{"compound": "M-yttrium tantalate", "space_group": "C2/c", "system": "oxygen vacancy (V_O), crystallographic site 8f, atomic coordinates (0.24, 0.47, 0.21)", "method": "r²SCAN with HSE06 band edges", "zero-phonon energy for hole capture at a centre of charge +1 [eV]": 3.44, "lattice reorganization energy λ (h⁺ capture, initial q = +1) [eV]": 1.36, "mean energy of the phonons coupled to hole capture by a centre of charge +1 [meV]": 45, "lower limit on the Huang–Rhys factor for hole capture by a center of charge +1": 30.0, "classical barrier ΔE_b for non-radiative hole capture in the +1 charge state [eV]": 0.80, "vertical emission energy for radiative hole capture by the +1 state [eV]": 2.09}
{"compound": "Au₂CuY", "space_group": "P4/mmm", "method": "DFT-PBEsol", "elastic stiffness c13 [GPa]": 100.9, "elastic stiffness c33 [GPa]": 135.2, "elastic stiffness c44 [GPa]": 23.50, "ν (Hill average)": 0.408, "polycrystalline longitudinal elastic wave velocity v_l [km s⁻¹]": 3.368, "transverse sound velocity v_t of the polycrystalline aggregate [km s⁻¹]": 1.328}
{"compound": "Rb4Ca3H10", "space_group": "I4/mmm", "method": "DFT-r2SCAN", "rms vibrational amplitude of rubidium along a single axis at T = 298 K [angstrom]": 0.154, "rms vibrational amplitude of calcium along a single axis at T = 298 K [angstrom]": 0.108, "rms vibrational amplitude of hydrogen along a single axis at T = 298 K [angstrom]": 0.210}
{"compound": "Ta2MoN5", "space_group": "C2", "method": "DFT-r2SCAN", "calculated band-gap energy [eV]": 0.71}